r2SCAN gives ScTi2Co (P21/m) a mean distance from Sc to its 2 nearest neighbours of 2.621 Å.